{"compound": "SrCaInSn", "space_group": "F-43m", "method": "r2SCAN", "reflectance at 450 nm [%]": 49, "reflectance at 550 nm [%]": 57, "reflectance at 633 nm [%]": 64, "reflectance at 650 nm [%]": 66}
{"compound": "Zn2GeSiN4", "space_group": "I-4", "system": "conduction electrons", "method": "HSE06+SOC", "S (300 K, doping 1e+18 cm⁻³) [μV/K]": -331, "S (300 K, doping 1e+19 cm⁻³) [μV/K]": -150, "S (300 K, doping 1e+20 cm⁻³) [μV/K]": -40}
{"compound": "ScPdAgGa", "space_group": "F-43m", "method": "r2SCAN", "Sc 3d electron count per atom (filled states)": 1.8, "occupied Sc 3d band center relative to the Fermi level [eV]": -2.45, "Pd 4d electron count per atom (filled states)": 9.3, "occupied Pd 4d band center relative to the Fermi level [eV]": -3.39, "Ag 4d electron count per atom (filled states)": 9.7, "occupied Ag 4d band center relative to the Fermi level [eV]": -5.68}
{"compound": "BaPd2Si", "space_group": "Cmcm", "method": "r2SCAN", "minimum Pd–Si interatomic distance [angstrom]": 2.49, "minimum Ba–Pd interatomic distance [angstrom]": 3.36}
{"compound": "Y2CmN3", "space_group": "P-3m1", "method": "r2SCAN", "Cm magnetic moment [μB]": 6.47}
{"compound": "Ta3B2", "space_group": "P4/mbm", "method": "r2SCAN", "√⟨u²⟩ per Cartesian component for Ta at 298 K [angstrom]": 0.043, "√⟨u²⟩ per Cartesian component for B at 298 K [angstrom]": 0.063}
{"compound": "ZrTaMn2", "space_group": "Cmmm", "method": "PBEsol+DMFT", "largest long-lived d-shell local moment in the paramagnetic state [μB]": 0.320, "largest instantaneous d-shell magnetic moment [μB]": 1.873, "quasiparticle mass renormalization": 1.382}
{"compound": "K2FeIO6", "space_group": "Fm-3m", "method": "r2SCAN", "critical temperature for antiferromagnetic order [K]": 91, "mean-field transition temperature TMF [K]": 196, "Curie–Weiss θ [K]": -458, "bandwidth of the spin-wave dispersion [meV]": 37, "speed of the fastest magnons [km/s]": 22, "spin-wave velocity along the slowest direction [km/s]": 7.1}
{"compound": "anti-CdI2-type dititanium monoxide", "system": "+2% uniaxial strain along [1-100], other dimensions held", "method": "OFR2", "electronic density of states near the Fermi level (within about 0.2 eV) [states/eV per atom]": 0.347, "⟨vF⟩ [10⁵ m/s]": 3.956, "E(ε) − E(0) [meV/atom]": 5.396, "axial stress under uniaxial loading (tensile positive) [GPa]": 6.785}
{"compound": "C9H6N3O7Tb", "space_group": "P-1", "method": "r2SCAN+rVV10", "effective mass of electrons [m₀]": 6.30}
{"compound": "ZrTi2S3Se3", "space_group": "P3m1", "method": "rVV10", "formation enthalpy [eV/atom]": -1.3}
{"compound": "NaMgAs", "space_group": "P4/nmm", "method": "HSE06", "formation enthalpy [eV/atom]": -0.7}
{"compound": "A15 Mo3Si", "space_group": "Pm-3n", "system": "-4.5% uniaxial strain along [001]", "method": "r2SCAN", "E(ε) − E(0) [meV/atom]": 46.49, "axial stress under uniaxial loading (tensile positive) [GPa]": -23.41}
{"compound": "Y3Pd2Ga4", "space_group": "C2/m", "method": "r2SCAN", "bare Drude plasma energy [eV]": 3.63, "lowest principal unscreened plasma frequency [eV]": 2.79, "lowest plasmon excitation energy [eV]": 13.91, "plasmonic figure of merit −ε′/ε″ at 633 nm": 0.47, "percentage of solar radiation absorbed by an opaque slab [%]": 43, "visible light transmission (VLT) through a 10 nm film [%]": 39}
{"compound": "Cd8Te7Se", "space_group": "F-43m", "method": "r2SCAN", "lattice dilation term of the bandgap temperature coefficient at 300 K [meV/K]": -0.03, "thermal-expansion term of the zero-point band-gap renormalisation [meV]": -7, "lattice-expansion term of the band-gap renormalisation at 300 K [meV]": -10}
{"compound": "DyMg2Cu9", "space_group": "P63/mmc", "method": "r2SCAN", "single-crystal elastic constant C11 [GPa]": 179, "single-crystal elastic constant C12 [GPa]": 82.9, "single-crystal elastic constant C13 [GPa]": 76.9, "single-crystal elastic constant C33 [GPa]": 192, "single-crystal elastic constant C44 [GPa]": 42.7}
{"compound": "Na4Pm3ErS8", "space_group": "R-3m", "method": "r2SCAN", "remark": "4f levels left out", "calculated band gap [eV]": 2.5}
{"compound": "K2ZnO2", "space_group": "Ibam", "method": "r2SCAN+rVV10", "net magnetization [μB per atom]": 0.0}
{"compound": "BaMgO2", "space_group": "P3121", "method": "r2SCAN+D3(BJ)", "formation enthalpy [eV/atom]": -2.9}
{"compound": "HfZr5In2", "space_group": "Pbam", "method": "r2SCAN", "Hf 5d electron count per atom (filled states)": 3.0, "occupied Hf 5d band center relative to the Fermi level [eV]": -1.49, "Zr 4d electron count per atom (filled states)": 3.1, "occupied Zr 4d band center relative to the Fermi level [eV]": -1.43, "In 5s electron count per atom (filled states)": 1.1, "occupied In 5s band center relative to the Fermi level [eV]": -6.33}
{"compound": "Na2NiF5", "space_group": "C2/c", "method": "r2SCAN+U", "highest phonon frequency ω_max [cm^-1]": 654, "highest LO phonon frequency at Γ [cm^-1]": 654, "first moment of the normalized phonon density of states [cm^-1]": 278, "first-moment Debye temperature [K]": 534, "largest phonon DOS gap [cm^-1]": 96, "energy of zero-point lattice vibrations [meV/atom]": 51.8}
{"compound": "cubic Rb2S (110)/orthorhombic LaCrO3 (001) heterostructure", "method": "r2SCAN+rVV10 with HSE06 band edges", "barrier height for holes going from Rb2S to LaCrO3 [eV]": 0.24, "barrier height for electrons going from LaCrO3 to Rb2S [eV]": -1.20}
{"compound": "Nb2S9", "space_group": "P-1", "system": "positive charge carriers (holes)", "method": "r2SCAN+SOC", "remark": "The undoped crystal's own electrons and holes change the coefficient by 10 μV/K or more up to 10¹⁸ per cm³ at 900 K, and the second set's often at heavier doping and lower temperature too. Those values hang on the gap, and on giving electrons and holes the same relaxation time. r2SCAN usually makes a gap too narrow. HSE06 gives these bands a gap of 2.04 eV", "S (900 K, doping 1e+18 cm⁻³) [μV/K]": 601, "S (900 K, doping 1e+19 cm⁻³) [μV/K]": 528, "S (900 K, doping 1e+20 cm⁻³) [μV/K]": 331, "S (900 K, doping 1e+21 cm⁻³) [μV/K]": 134}
{"compound": "Ca2VO4", "space_group": "I-42d", "system": "no spin", "method": "SCAN+rVV10", "optical reflectance for 589 nm light [%]": 10.08, "refractive index at a wavelength of 589 nm": 1.928, "imaginary refractive index (589 nm)": 0.056, "refractive index at a wavelength of 193 nm": 2.055, "imaginary refractive index (193 nm)": 0.819}
{"compound": "Ru5Al6", "space_group": "Immm", "system": "99Ru Mössbauer spectrum", "method": "r2SCAN", "average isomer shift relative to Ru metal [mm/s]": -0.39}
{"compound": "Ti4Co7Ge6", "space_group": "Im-3m", "method": "r2SCAN", "mean atomic volume [Å³/atom]": 13}
{"compound": "Sb4Se3", "space_group": "R-3m", "method": "HSE06+SOC", "undoped Seebeck coefficient at 300 K [μV/K]": 35, "undoped Seebeck coefficient at 600 K [μV/K]": 35, "undoped Seebeck coefficient at 900 K [μV/K]": 12}
{"compound": "YCo2RhSi2", "space_group": "Imma", "method": "r2SCAN", "mean atoms-in-molecules (AIM) charge on Y [e]": 1.75, "mean atoms-in-molecules (AIM) charge on Co [e]": -0.60, "mean atoms-in-molecules (AIM) charge on Rh [e]": -1.09, "mean atoms-in-molecules (AIM) charge on Si [e]": 0.27}
{"compound": "IrPdCuGa", "space_group": "F-43m", "system": "-1% biaxial strain in the (001) plane", "method": "rev-vdW-DF2", "minimum optical phonon frequency ω_min at the Γ point (imaginary modes negative) [cm^-1]": 133.5}
{"compound": "TiNb3C2P2(11-20) surface", "space_group": "P3m1", "system": "4.9 Å film", "method": "HSE12s", "remark": "doubtful: it includes the strain energy of another functional's geometry", "surface energy γ [J/m²]": 2.7}
{"compound": "CsMgCl3·6H2O(001) surface", "space_group": "C2/c", "system": "outermost layer a half layer of CsCl2, subsurface H, from the bulk band edges", "method": "HSE06", "valence band maximum below the vacuum level [eV]": 7.5}
{"compound": "amorphous Sr0.6La0.4O1.2 on 4H-SiC", "method": "r2SCAN with hybrid band edges", "remark": "a learned potential made the glass; this method failed a lab check: barrier for electrons", "electron tunneling barrier [eV]": -0.53}